diffusion Monte Carlo on cohesion (with LDA's fixed nodes) predicts that B10CsH4NaO18 in #7 has a diffusion Monte Carlo cohesive energy of 5.97 eV atom⁻¹.

r2SCAN meta-GGA gives Ge2InSr5 in #140 a density of states at the Fermi level of 0.29 per eV per atom.

HSE06 hybrid DFT predicts that Al2Ba3GaIr3Sr3 in #8 (uniaxial strain ∥ [010]: +1.6%) has an atomic volume of 35.3 A^3/atom.

r²SCAN+rVV10 gives ErISe in #59 an RMS atomic displacement (I, a axis, 298 K) of 0.115 angstrom, an RMS atomic displacement (I, b axis, 298 K) of 0.192 angstrom and an rms displacement of I along c at 298 K of 0.125 angstrom.

r2SCAN meta-GGA predicts that Cu2SSeTeZr in #12 has a CIELAB lightness L* of 69, a color coordinate a* of 0.00, a CIE 1976 b* coordinate of 4 and a CIELAB chroma C* of 4.

r²SCAN with HSE06 band edges gives a zirconium atom occupying an yttrium lattice site in tetragonal FOY in #129 (growth conditions giving the lowest defect formation energy) an E_form at the VBM (q = +1) of -3.67 eV, an E_form at the VBM (q = 0) of 1.45 eV and an E_form at the VBM (q = -1) of 7.19 eV.

r²SCAN+U predicts that CaNi2O14P4 in #1 has an elastic stiffness constant C44 of 43.7 GPa, an elastic stiffness constant C55 of 38.6 GPa, an elastic stiffness constant C66 of 32.8 GPa, an elastic stiffness constant C14 of 1.6 GPa, an elastic stiffness constant C15 of 0.2 GPa and an elastic stiffness constant C16 of 3.2 GPa.

DFT-LDA predicts that IrKS2 in #160 (remark: without LO-TO splitting) has a highest optical phonon frequency at Γ of 362 cm^-1.